Computed values

Crystal; Symmetry; Theory; Heat capacity Cv at 50 K [J/(mol K)]; Heat capacity Cv at 100 K [J/(mol K)]; Heat capacity Cv at 200 K [J/(mol K)]; Heat capacity Cv at 298 K [J/(mol K)]; Heat capacity Cv at 600 K [J/(mol K)]; Heat capacity Cv at 1000 K [J/(mol K)]
Hf2TeS6; No. 12; r2SCAN+rVV10; 56.7; 121.5; 185.4; 205.2; 219.6; 222.3
wurtzstannite Cu2HgGeS4; -; r2SCAN meta-GGA; 61.6; 113.6; 164.8; 182.4; 195.2; 197.6